Crystal & Method & Result \\
\hline
tetragonal GeO₂(100)/Cu₂O(110) & r²SCAN+rVV10 & minimum interfacial distance 1.86 Å \\
Y₃Ge₄(001)/Xe(111) & r²SCAN+rVV10 & minimum interfacial distance 3.45 Å; interfacial dipole 0.74 eV \\
F-43m SiC(110) on R3c BiAlO3(11-20) & r²SCAN+rVV10 & minimum interfacial distance 1.67 Å \\
P63/mmc PdTe(0001) on P-3m1 Mg3Nb6O11(10-10) & r²SCAN+rVV10 & minimum interfacial distance 2.18 Å \\
trigonal GeO₂(101̄1)/La₂SiO₅(100) & r²SCAN+rVV10 & minimum interfacial distance 1.75 Å \\
P6/mmm CoSn(10-10) on F-43m AlP(110) & r²SCAN+rVV10 & minimum interfacial distance 2.19 Å; interfacial dipole -0.408 eV \\
R-3 Mo3Te4(10-11) on C2/c NdNbO4(110) & r²SCAN+rVV10 & minimum interfacial distance 2.18 Å; interfacial dipole 0.938 eV \\
I4/mmm In(101) on P-3m1 CaZn2P2(0001) & r²SCAN+rVV10 & minimum interfacial distance 2.78 Å; interfacial dipole -0.46 eV \\
GaSb(100)/ZnTe(100), lattice match 2 & r²SCAN+rVV10 & minimum distance across the interface 2.57 Å \\
Mg(0001)/CaS(100) & r²SCAN+rVV10 & minimum interfacial distance 2.62 Å; interfacial dipole 1.12 eV \\
I4/mcm TiSb2(112) on P-3m1 CaZn2P2(0001) & r²SCAN+rVV10 & minimum interfacial distance 2.62 Å; interfacial dipole 0.30 eV \\
Ti₃Se₄(101̄0)/cubic CdSe(110) & r²SCAN+rVV10 & minimum interfacial distance 2.59 Å; interfacial dipole -0.92 eV \\
Gd₂BiO₂(103)/ZnTe(110) & r²SCAN+rVV10 & minimum interfacial distance 2.03 Å; interfacial dipole -1.15 eV \\
VB(111)/Ca₂SiO₄(100) & r²SCAN+rVV10 & minimum interfacial distance 2.00 Å; interfacial dipole 2.71 eV \\
Ta₅N₆(0001)/tetragonal GeO₂(101) & r²SCAN+rVV10 & minimum interfacial distance 1.90 Å \\
P6/mmm HfB2(10-11) on Ibam SiSe2(110) & r²SCAN+rVV10 & minimum interfacial distance 2.03 Å; interfacial dipole 0.20 eV \\